Task: estimate the r2SCAN+U result for CaFeF₅ in P2₁/c, no. 14.
Answer: phonon free energy F_ph(50 K) 50 meV/atom, phonon free energy F_ph(100 K) 48 meV/atom, phonon free energy F_ph(200 K) 35 meV/atom, phonon free energy F_ph(298 K) 13 meV/atom, phonon free energy F_ph(600 K) -92 meV/atom and phonon free energy F_ph(1000 K) -289 meV/atom

Q: What does r2SCAN give for Mg8RhSn2 in Immm?
A: The energy width ΔE of the hyperbolic window is 0.00 eV and the mean imaginary dielectric constant ε₂ due to interband transitions at wavelengths of 800 to 2500 nm is 26.

Q: What does DD-r2SCANH give for CaBi₂S₄ in C2/m, no. 12?
A: The calculated band gap is 2.40 eV.

Q: What does HSE06 + SOC give for holes in BaMg4Si3 in P4/mmm?
A: The thermoelectric power (TEP) at room temperature with doping of 1e+18 per cubic centimetre is 31 uV/K, the thermoelectric power (TEP) at room temperature with doping of 1e+19 per cubic centimetre is 32 uV/K, the thermoelectric power (TEP) at room temperature with doping of 1e+20 per cubic centimetre is 39 uV/K and the thermoelectric power (TEP) at room temperature with doping of 1e+21 per cubic centimetre is 50 uV/K.

Task: estimate the rev-vdW-DF2 result for LuInS₃ in Cmc2₁, no. 36.
Answer: conduction-band effective mass 0.32 mₑ

Task: estimate the r2SCAN+rVV10 result for Cu₆Sn₅(001) [C2/c] on a P(010) [Cmce] substrate (remark: this method failed a lab check: work of separation).
Answer: separation work 0.76 J/m2

Task: estimate the HSE06 result for CaInF₆ in Fm-3m, no. 225.
Answer: mean density of states in a window of roughly ±0.2 eV centred on E_F 1.356 states/eV per atom, arithmetic mean of the Voigt and Reuss shear moduli 10.19 GPa, Young's modulus (Voigt–Reuss–Hill average) 28.71 GPa, elastic stiffness c11 114.4 GPa, elastic stiffness c12 21.07 GPa and elastic stiffness c44 0.76 GPa

Task: estimate the r2SCAN+rVV10 result for Rb₅H₄At in C2/m, no. 12.
Answer: hole eff. mass (a direction) 1.7 mₑ, effective mass of holes in the b direction 2.8 mₑ and out-of-plane hole effective mass (⊥ ab) 19 mₑ